| compound | symmetry | system | functional | remark | result |
|---|---|---|---|---|---|
| Cs2CoBr2F2 | C2/m, monoclinic | - | r2SCAN+U+rVV10 | - | electron mass parallel to the b-axis 31 m0 |
| ordered Rb0.5Na0.5MgBi | P4mm, tetragonal | - | PBEsol | - | elastic constant C33 17.31 GPa; elastic constant C44 5.85 GPa; polycrystalline Poisson's ratio ν (Hill average) 0.269; aggregate compressional wave velocity V_P 2.501 km/s; transverse elastic wave velocity in the polycrystal 1.405 km/s; Debye temperature Θ_D from the average sound velocity 145.4 K |
| ordered Mg0.8Zn0.2O | C2/m, monoclinic | Mg vacancy (VMg), Wyckoff position 4i (0.2, 0, 0.8) | r2SCAN with HSE06 band edges | - | emission FWHM at room temperature for electron capture in charge state -1 0.62 eV |
| InGa5Al2P2As6 | Fmm2 | -4.5% biaxial strain in the (001) plane | HSE06 | - | calculated bandgap 1.49 eV |
| vanadium carbide V3C | Cmcm, orthorhombic | - | r²SCAN | - | bulk elastic modulus 259 GPa |
| Hf5Co intermetallic | Cmmm, orthorhombic | with the lattice vectors of Nb5Co | HSE12 | - | density of states within about 0.2 eV of the Fermi energy 0.620 states/eV per atom |
| yttrium indium silicide Y2InSi2 | P4/mbm, tetragonal | - | revTPSS | - | crystal density 5.46 g cm⁻³; total DOS at the Fermi energy 0.30 per eV per atom |
| gallium selenide GaSe2 | P1, triclinic | conduction electrons | r2SCAN + SOC | The undoped crystal's own electrons and holes change the coefficient by 10 μV/K or more up to 10¹⁸ per cm³ at 900 K, and the second set's often at heavier doping and lower temperature too. Those values hang on the gap, and on giving electrons and holes the same relaxation time. r2SCAN usually makes a gap too narrow. HSE06 gives these bands a gap of 1.57 eV | maximum S²σ/τ at room temperature 15 ×10¹⁰ W/(m K² s); maximum S²σ/τ at 600 K 48 ×10¹⁰ W/(m K² s); maximum S²σ/τ at 900 K 86 ×10¹⁰ W/(m K² s) |
| Cr4WC4N | R-3m, rhombohedral | - | LDA | doubtful: it includes the strain energy of another functional's geometry | ΔE_f -0.03 eV/atom |
| tantalum cobalt silicide Ta4CoSi | I422, tetragonal | - | PET-OMat-S (machine-learned potential) | - | lowest zone-center optical phonon frequency (negative if imaginary) 72.55 cm^-1 |
| strontium zinc fluoride SrZn2F6 | C2/m, monoclinic | (20-1)-oriented surface, F termination above Zn | r²SCAN | - | mean of the two principal surface stresses (tension positive) 0.4 N/m |
| ordered ZnS0.25Se0.5Te0.25 | P3m1, trigonal | - | PET-OMat-S (machine-learned potential) | without LO-TO splitting | maximum zone-center phonon frequency (no LO-TO splitting) 295 cm^-1 |
| ruthenium tungsten oxide RuWO5 | Pmma, orthorhombic | - | r²SCAN | - | a-axis lattice constant 6.882 Å; b-axis lattice constant 3.727 Å; unit-cell parameter c 6.207 Å |
| NaGaIn2I6 | R-3 | - | PBEsol | doubtful | mean electronic dielectric constant ε_∞ 6.734; polarization-averaged long-wavelength refractive index 2.595 |
| CuVO(SeO3)2 | P2_1/c, monoclinic | - | r2SCAN+rVV10 | - | constant-volume specific heat capacity at 298 K 0.532 J/(g K) |
| CsZr4O3N3 (001) | P2_1/m, monoclinic | - | the study of adsorption in HSE06+D4 (starting from r2SCAN's structures) | - | E_ads of CO (HSE06+D4) -0.10 eV |
| ruthenium titanium germanide Ru2TiGe | P4/mmm, tetragonal | - | r²SCAN | - | Ru 4d orbital occupancy per atom 7.5; mean energy of the filled ruthenium 4d states measured from the Fermi level -3.24 eV; Ti 3d orbital occupancy per atom 2.8; mean energy of the filled titanium 3d states measured from the Fermi level -3.25 eV; Ge 4s orbital occupancy per atom 1.3; mean energy of the filled germanium 4s states measured from the Fermi level -10.54 eV |
| zirconium vanadium germanide Zr2V3Ge4 | Pnma, orthorhombic | - | r²SCAN | - | second-order elastic constant C11 271 GPa; second-order elastic constant C12 74.5 GPa; second-order elastic constant C13 61.0 GPa; second-order elastic constant C22 259 GPa; second-order elastic constant C23 85.0 GPa; second-order elastic constant C33 254 GPa |
| CrGeOS | R3m, rhombohedral | - | r2SCAN + SOC | - | m_orb(Cr) for M ∥ b -0.025 Bohr magnetons |
| Magnéli phase V8O15 | - | - | r2SCAN+U | - | net magnetization 0.43 μB per atom |
| francium potassium scandium iodide Fr2KScI6 | Fm-3m, cubic | - | PET-MAD-S 1.6 (machine-learned potential) | without LO-TO splitting | maximum zone-center phonon frequency (no LO-TO splitting) 197 cm^-1 |
| VAu intermetallic | P4/nmm, tetragonal | - | rSCAN | - | density of states within about 0.2 eV of the Fermi energy 0.599 states/eV per atom; avg. Fermi velocity v_F 3.831 10⁵ m/s; electron spin polarization in an energy window around E_F 24.22 %; largest on-site spin moment 0.894 Bohr magnetons |
| ordered MnFeNiGa0.5Al0.5 | P-4m2, tetragonal | - | r²SCAN | - | average Bader volume of Mn 11.0 Å3; average Bader volume of Fe 13.5 Å3; average Bader volume of Ni 14.0 Å3; average Bader volume of Ga 12.6 Å3; average Bader volume of Al 6.5 Å3 |
| ordered ZnTe0.5Se0.5 | I-42d, tetragonal | Te-on-Zn antisite defect (TeZn) | HSE06 | - | (2+/+) defect level above the top of the valence band 0.28 eV; (2+/+) defect level below the bottom of the conduction band 2.01 eV; (+/0) defect level above the top of the valence band 0.70 eV; (+/0) defect level below the bottom of the conduction band 1.58 eV; (0/-) defect level above the top of the valence band 1.68 eV; (0/-) defect level below the bottom of the conduction band 0.61 eV |